r²SCAN+rVV10 with HSE06 band edges run on Nd(0001) deposited on RbBr(100) (remark: this method failed a lab check: a barrier's change between two metals on one substrate; 4f levels left out) finished: electron barrier = 0.40 eV, hole barrier = 4.96 eV
r²SCAN+rVV10 with HSE06 band edges run on NbP(001) deposited on InSb(100) (remark: this method failed a lab check: a barrier's change between two metals on one substrate) finished: electron barrier = -0.25 eV
r²SCAN+rVV10 with HSE06 band edges run on Bi(0001) on Ga2O3(010) (β-gallia structure) finished: electron barrier = 1.25 eV
r²SCAN+rVV10 with HSE06 band edges run on interface between Al(111) and LaAlO3(10−14) (rhombohedral perovskite type) finished: electron barrier = 1.05 eV
r²SCAN with HSE06 band edges run on Pb on an AlGaSb2(110) substrate (remark: this method failed a lab check: a barrier's change between two contacts on one III–V crystal; this method failed a lab check: a barrier's change between two nitrides or other such compounds on Si or Ge) finished: electron barrier = 0.666 eV, hole barrier = 0.182 eV
r²SCAN with HSE06 band edges run on Zr3Cu4Si2 on a 6H-SiC(000-1) substrate (remark: this method failed its lab check) finished: electron barrier = 0.57 eV, hole barrier = 2.34 eV
r²SCAN+rVV10 with HSE06 band edges run on YIr2(111) deposited on ZnSiO3(100) (remark: this method failed a lab check: a barrier's change between two metals on one substrate) finished: electron barrier = 0.973 eV, hole barrier = 4.58 eV
r²SCAN+rVV10 with HSE06 band edges run on Nb4O5(100) deposited on GaAs(110) (remark: this method failed a lab check: a barrier's change between two metals on one substrate) finished: electron barrier = 0.81 eV, hole barrier = 0.49 eV
r²SCAN+rVV10 with HSE06 band edges run on P6/mmm MgB2(10-10) on Immm K2PtS2(011) (remark: this method failed a lab check: a barrier's change between two metals on one substrate) finished: electron barrier = 0.55 eV, hole barrier = 1.86 eV
r²SCAN with HSE06 band edges run on Ni3Ge on a Ga2AsSb(001) substrate (remark: this method failed its lab check) finished: electron barrier = 0.19 eV, hole barrier = 0.22 eV
r²SCAN with HSE06 band edges run on RuZn3 on 3C-SiC(110) (remark: this method failed its lab check) finished: electron barrier = 1.01 eV, hole barrier = 1.21 eV
r²SCAN with HSE06 band edges run on VPt on an InAs(001) substrate (remark: this method failed its lab check) finished: electron barrier = -0.23 eV, hole barrier = 0.48 eV
r²SCAN+rVV10 with HSE06 band edges run on interface between Al3Sc(111) and BeAl2O4(101) (olivine type) finished: electron barrier = 4.00 eV
r²SCAN+rVV10 with HSE06 band edges run on Nb2GaC(0001) deposited on BaO(100) (remark: this method failed a lab check: a barrier's change between two metals on one substrate) finished: electron barrier = 0.00 eV, hole barrier = 3.23 eV
r²SCAN with HSE06 band edges run on OsO2 on c-BN(001) (remark: this method failed its lab check) finished: electron barrier = 3.13 eV, hole barrier = 2.65 eV
r²SCAN+rVV10 with HSE06 band edges run on interface between Pt3Sn(111) and Ga2O3(010) (β-gallia structure) finished: electron barrier = 1.59 eV